First-principles data

Q: What does r2SCAN give for CaMgF4 (space group Cmc2_1)?
A: The energy relative to the most stable decomposition products is 63 meV per atom.

Q: What does r2SCAN give for GdNbC2 (space group P6_3/mmc)?
A: The energy relative to the most stable decomposition products is 76 meV per atom and the Fermi-level density of states is 0.23 per eV per atom.

Task: estimate the r2SCAN result for ScFeZnGa4 (space group P4/mmm).
Answer: energy relative to the most stable decomposition products 6 meV per atom and Fermi-level density of states 0.42 per eV per atom

Q: What does r2SCAN+rVV10 give for Zr2Cu (space group I4/mcm)?
A: The energy relative to the most stable decomposition products is 14 meV per atom and the Fermi-level density of states is 1.29 per eV per atom.

Q: What does r2SCAN give for MoP (molybdenum monophosphide) (space group I4_1md)?
A: The energy relative to the most stable decomposition products is 46 meV per atom and the Fermi-level density of states is 0.59 per eV per atom.

Q: What does HSE06 give for GaPN2 (space group Cc)?
A: The energy relative to the most stable decomposition products is 73 meV per atom.

Task: estimate the r2SCAN+rVV10 result for LiScCdP2 (space group P3m1).
Answer: energy relative to the most stable decomposition products 89 meV per atom

Task: estimate the r2SCAN result for Li2MnTeSe (space group I2_12_12_1).
Answer: energy relative to the most stable decomposition products 35 meV per atom